Simulation summary

compound & symmetry & case & functional & remark & result \\
\hline
MnPd$_{2}$Au$_{9}$ & P4/mmm & - & r2SCAN + spin-orbit coupling & - & orbital moments (spins along c, Pd) 0.008 μB; orbital moments (spins along a, Pd) 0.011 μB \\
Sr$_{3}$BiMn$_{2}$Ti$_{2}$O$_{12}$ & Cc & - & HSE06 & - & calculated band gap 0.00 eV \\
Li$_{2}$TeO$_{4}$ & P4$_{1}$22 & - & r2SCAN & - & net magnetic moment 0.00 μB per atom \\
Cu$_{4}$Hg$_{2}$SiGeS$_{4}$Se$_{4}$ & P1 & at 8 gigapascals & BLYP & - & calculated smallest direct gap 0.426 eV \\
Ac$_{3}$CuMn$_{2}$O$_{9}$ & P-3m1 & - & r2SCAN+U & - & formation energy -2.83 eV per atom \\
silver (111) bonded to TaN-terminated tantalum nitride (0001) (ε-TaN structure) & - & - & r2SCAN+rVV10 & - & work of separation 1.51 J/m²; work of adhesion (at most twice the metal's surface energy) 1.51 J/m²; contact angle 77.2 degrees; spacing 2.38 Å \\
La$_{4}$SbAsS$_{2}$ & P2/m & - & r2SCAN+rVV10 & - & nearest neighbours (La–S) 2.97 Å; nearest neighbours (La–As) 3.06 Å; nearest neighbours (La–Sb) 3.14 Å \\
pyrite-type CdS2 & Pa-3 & P on S's site, in the growth that favours it most & r2SCAN with HSE06 band edges & further charges may be stable & formation energy with Fermi level at valence band top (charge -1) 2.79 eV \\
SrS$_{3}$ & P-42$_{1}$m & Cl at the S position (ClS), 4e (0.18, 0.68, 0.47), under optimal growth conditions for forming this defect & r2SCAN with HSE06 band edges & - & formation energy with Fermi level in mid gap 1.17 eV \\
DyRu2Si2 & I4/mmm & - & r2SCAN & - & plasma energy 4.7 eV; root mean square Fermi speed 0.59 ×10⁶ m/s; coupling weighted logarithmic mean phonon energy 20 meV; coupling weighted root mean square phonon energy 27 meV; lambda times mean square phonon energy 210 meV²; phonon energy below which half of lambda lies 17 meV \\
Zn$_{2}$GaAl$_{2}$ & I4/mmm & - & isotropic Eliashberg theory in PBEsol & - & superconducting temperature by isotropic Eliashberg theory 2.2 K \\
La$_{2}$CuGa$_{4}$Al$_{3}$ & C222 & Sn at the Ga position (SnGa) (site 2 of 3), 1 out of 12 & LDA & doubtful: it includes the strain energy of another functional's geometry & substitution energy 0.87 eV \\
Zr3TiTa4Si4 & I4mm & - & r2SCAN+SOC & - & density of states within about 0.4 eV of the Fermi level 0.428 states/eV per atom; energy of mixing from ZrTaSi and TiTaSi in the P4/nmm structure 12.79 meV/atom \\
MnAu$_{8}$Zn$_{6}$ & R-3 & - & r2SCAN & - & calculated band gap 0.00 eV \\
BiMnPtO$_{6}$ & P4$_{2}$nm & - & r2SCAN & - & calculated band gap 0.00 eV \\
AsSe$_{2}$ & C2/m & (310) facet, outermost layer Se, subsurface Se and As, from the bulk band edges & HSE06 & - & surface ionization energy 5.44 eV \\